Simulation summary

crystal  space group  functional  result
Sn₅MnSe₆  C2/m  r2SCAN+rVV10  mean atoms-in-molecules (AIM) charge on Mn 1.16 e; mean atoms-in-molecules (AIM) charge on Sn 0.92 e; mean atoms-in-molecules (AIM) charge on Se -0.96 e
Co₄Hf₃Ge₂Si₂  Immm  r2SCAN  mean atoms-in-molecules (AIM) charge on Hf 1.64 e; mean atoms-in-molecules (AIM) charge on Co -0.53 e; mean atoms-in-molecules (AIM) charge on Ge -1.12 e; mean atoms-in-molecules (AIM) charge on Si -0.27 e
In₁₁Pd₆La₅  Cmmm  r2SCAN  mean atoms-in-molecules (AIM) charge on La 1.46 e; mean atoms-in-molecules (AIM) charge on Pd -1.00 e; mean atoms-in-molecules (AIM) charge on In -0.12 e
SrCuIn6  P4/mmm  r2SCAN  mean atoms-in-molecules (AIM) charge on Sr 1.40 e; mean atoms-in-molecules (AIM) charge on Cu -0.40 e; mean atoms-in-molecules (AIM) charge on In -0.17 e
C14H14N4O2  P21/c  r2SCAN+rVV10  mean atoms-in-molecules (AIM) charge on C 0.42 e; mean atoms-in-molecules (AIM) charge on H 0.14 e; mean atoms-in-molecules (AIM) charge on O -1.24 e; mean atoms-in-molecules (AIM) charge on N -1.32 e
Ca2CoNi2As3  Immm  r2SCAN  mean atoms-in-molecules (AIM) charge on Ca 1.41 e; mean atoms-in-molecules (AIM) charge on Co 0.00 e; mean atoms-in-molecules (AIM) charge on Ni -0.20 e; mean atoms-in-molecules (AIM) charge on As -0.80 e
C₃₂H₃₄Cl₄O₆W₂  P1̄  r2SCAN+rVV10  mean atoms-in-molecules (AIM) charge on W 1.73 e; mean atoms-in-molecules (AIM) charge on O -1.20 e; mean atoms-in-molecules (AIM) charge on Cl -0.25 e
Rh₅Sc₂Sb  Pbam  r2SCAN  mean atoms-in-molecules (AIM) charge on Sc 1.60 e; mean atoms-in-molecules (AIM) charge on Rh -0.70 e; mean atoms-in-molecules (AIM) charge on Sb 0.28 e
PdTa₂Ti₅  Fmm2  r2SCAN  mean atoms-in-molecules (AIM) charge on Ti 0.86 e; mean atoms-in-molecules (AIM) charge on Ta -1.20 e; mean atoms-in-molecules (AIM) charge on Pd -1.89 e
MnZrTe3  P21/m  r2SCAN+rVV10  mean atoms-in-molecules (AIM) charge on Mn 0.99 e; mean atoms-in-molecules (AIM) charge on Zr 1.71 e; mean atoms-in-molecules (AIM) charge on Te -0.90 e
Sn₂MgSrCl₈  P2/m  r2SCAN+rVV10  mean atoms-in-molecules (AIM) charge on Sr 1.64 e; mean atoms-in-molecules (AIM) charge on Mg 1.75 e; mean atoms-in-molecules (AIM) charge on Sn 1.37 e; mean atoms-in-molecules (AIM) charge on Cl -0.77 e
V₅CAs₃  P6₃/mcm  r2SCAN  mean atoms-in-molecules (AIM) charge on V 1.09 e; mean atoms-in-molecules (AIM) charge on C -1.60 e; mean atoms-in-molecules (AIM) charge on As -1.28 e
NdKSiSe₄  P2₁  r2SCAN+rVV10  mean atoms-in-molecules (AIM) charge on K 0.84 e; mean atoms-in-molecules (AIM) charge on Nd 1.90 e; mean atoms-in-molecules (AIM) charge on Si 2.27 e; mean atoms-in-molecules (AIM) charge on Se -1.25 e
Rh4SiSb3  Pm  r2SCAN  mean atoms-in-molecules (AIM) charge on Rh -0.54 e; mean atoms-in-molecules (AIM) charge on Si 0.67 e; mean atoms-in-molecules (AIM) charge on Sb 0.50 e
Sn₂Au₂Sr  I4/mmm  r2SCAN  mean atoms-in-molecules (AIM) charge on Sr 1.46 e; mean atoms-in-molecules (AIM) charge on Au -0.88 e; mean atoms-in-molecules (AIM) charge on Sn 0.15 e
Rh₃GdB₂  P6/mmm  r2SCAN  mean atoms-in-molecules (AIM) charge on Gd 1.52 e; mean atoms-in-molecules (AIM) charge on Rh -0.45 e; mean atoms-in-molecules (AIM) charge on B -0.09 e
Pd₄Mg₂Sr₃  C2/m  r2SCAN  mean atoms-in-molecules (AIM) charge on Sr 1.31 e; mean atoms-in-molecules (AIM) charge on Mg 1.32 e; mean atoms-in-molecules (AIM) charge on Pd -1.64 e
AgPd₄Ca  F4̄3m  r2SCAN  mean atoms-in-molecules (AIM) charge on Ca 1.43 e; mean atoms-in-molecules (AIM) charge on Pd -0.37 e; mean atoms-in-molecules (AIM) charge on Ag 0.04 e
Pd₃MgY₂Ge₄  P4̄m2  r2SCAN  mean atoms-in-molecules (AIM) charge on Y 1.76 e; mean atoms-in-molecules (AIM) charge on Mg 1.58 e; mean atoms-in-molecules (AIM) charge on Pd -1.00 e; mean atoms-in-molecules (AIM) charge on Ge -0.53 e
Sr3Pd8Au  R-3m  r2SCAN  mean atoms-in-molecules (AIM) charge on Sr 1.38 e; mean atoms-in-molecules (AIM) charge on Pd -0.43 e; mean atoms-in-molecules (AIM) charge on Au -0.70 e
Li2CoW2O8  P-1  r2SCAN+U  mean atoms-in-molecules (AIM) charge on Li 0.91 e; mean atoms-in-molecules (AIM) charge on Co 1.49 e; mean atoms-in-molecules (AIM) charge on W 3.15 e; mean atoms-in-molecules (AIM) charge on O -1.20 e
alluaudite-type NaMn₃H₂P₃O₁₂  -  r2SCAN+U  mean atoms-in-molecules (AIM) charge on Na 0.90 e; mean atoms-in-molecules (AIM) charge on Mn 1.61 e; mean atoms-in-molecules (AIM) charge on H 0.67 e; mean atoms-in-molecules (AIM) charge on P 3.87 e; mean atoms-in-molecules (AIM) charge on O -1.56 e
CeHTe  P6̄m2  r2SCAN  mean atoms-in-molecules (AIM) charge on Ce 1.70 e; mean atoms-in-molecules (AIM) charge on H -0.61 e; mean atoms-in-molecules (AIM) charge on Te -1.09 e
PtSr₂Br₈  C2/m  r2SCAN+rVV10  mean atoms-in-molecules (AIM) charge on Sr 1.61 e; mean atoms-in-molecules (AIM) charge on Pt 0.65 e; mean atoms-in-molecules (AIM) charge on Br -0.48 e
LaFr₃Cl₆  P4₂/m  r2SCAN+rVV10  mean atoms-in-molecules (AIM) charge on Fr 0.88 e; mean atoms-in-molecules (AIM) charge on La 2.09 e; mean atoms-in-molecules (AIM) charge on Cl -0.79 e
InAgGeTe₄  I4̄  r2SCAN+rVV10  mean atoms-in-molecules (AIM) charge on Ag 0.12 e; mean atoms-in-molecules (AIM) charge on In 0.79 e; mean atoms-in-molecules (AIM) charge on Ge 0.42 e; mean atoms-in-molecules (AIM) charge on Te -0.33 e
PtRh₂  Immm  r2SCAN  mean atoms-in-molecules (AIM) charge on Rh 0.12 e; mean atoms-in-molecules (AIM) charge on Pt -0.25 e
RbGaTe2  I4/mcm  r2SCAN+rVV10  mean atoms-in-molecules (AIM) charge on Rb 0.78 e; mean atoms-in-molecules (AIM) charge on Ga 0.72 e; mean atoms-in-molecules (AIM) charge on Te -0.75 e
RhBa₆P₂Cl₃  C2/m  r2SCAN+rVV10  mean atoms-in-molecules (AIM) charge on Ba 1.32 e; mean atoms-in-molecules (AIM) charge on Rh -1.58 e; mean atoms-in-molecules (AIM) charge on P -1.86 e; mean atoms-in-molecules (AIM) charge on Cl -0.88 e
RuTc  P6̄m2  r2SCAN  mean atoms-in-molecules (AIM) charge on Tc 0.19 e; mean atoms-in-molecules (AIM) charge on Ru -0.19 e
In₃K₂Cl₈  C2/m  r2SCAN+rVV10  mean atoms-in-molecules (AIM) charge on K 0.87 e; mean atoms-in-molecules (AIM) charge on In 1.24 e; mean atoms-in-molecules (AIM) charge on Cl -0.68 e
beta-Ga₂O₃  C2/m  r2SCAN  mean atoms-in-molecules (AIM) charge on Ga 1.99 e; mean atoms-in-molecules (AIM) charge on O -1.32 e